Q: What does r2SCAN with HSE06 band edges give for a fluorine dopant on an oxygen site in strontium yttrium oxide (space group Cmcm) (4c site at fractional coordinates (0, 0.45, 0.25), growth optimized for forming this defect) (remark: further charges may be stable)?
A: The formation energy ΔE_f with the Fermi level at the center of the bandgap is -1.51 eV.

Q: What does r2SCAN give for TcGaCa2O6 (space group P2_1/c)?
A: The calculated E_g (insulating spin channel) is 2.74 eV.

Q: What does r2SCAN give for IrPdCuS4 (space group Imma)?
A: The ε_2 at 3 eV excluding the intraband (Drude) term is 12 and the ε_2 at 5 eV excluding the intraband (Drude) term is 6.3.

Q: What does r2SCAN+D3(BJ) give for a neutral arsenic vacancy (site 1 of 5) in Ga8P3As5 (space group R3m) (48-atom cell, chemical potentials of the pure elements) (remark: doubtful)?
A: The formation energy is 3.73 eV.

Task: estimate the r2SCAN+SOC result for Sr3BiO3Cl3 (space group Pnma).
Answer: E_g (r2SCAN+SOC) 4.30 eV

Task: estimate the r2SCAN+rVV10 result for F-43m ZnSe(100) on Fm-3m MgS(100).
Answer: interfacial work of separation 0.425 J m⁻², shortest interatomic distance across the interface 2.44 Å and interfacial dipole 0.874 eV

Task: estimate the HISS result for SnZrScN (space group P-6m2) (cell parameters taken from ScTiSnN).
Answer: D(E) averaged from about 0.2 eV below to about 0.2 eV above E_F 0.225 states/eV per atom

Q: What does PBEsol give for InPd4Si (space group Pnma)?
A: The magnetic moment per atom is 0.00 Bohr magnetons per atom.

Task: estimate the r2SCAN result for LuCuS2 (space group Pnma) (at 300 K).
Answer: lattice contribution to the thermal conductivity parallel to a 1.8 W/(m K), lattice thermal conductivity along the b axis 2.4 W/(m K) and LTC along the c-axis 1.7 W/(m K)

Task: estimate the r2SCAN shifted to the HSE06 gap+SOC result for Bi2Sr4O (space group P2_1/m).
Answer: calculated absorption threshold measured from the band-gap energy 0.00 eV, photon energy at which the direct absorption coefficient reaches 10 μm⁻¹ 1.58 eV, coefficient of direct absorption for 589 nm light 23 per μm and η_max of an ideal 0.5 μm thick solar cell (direct transitions only) 1.4 %

Task: estimate the r2SCAN result for Al4Ga3InSr2Ba2 (space group I4mm).
Answer: cell volume per atom 27.4 A^3/atom

Task: estimate the r2SCAN result for SnAg2BaS4 (space group I222).
Answer: CBM effective mass 0.33 m₀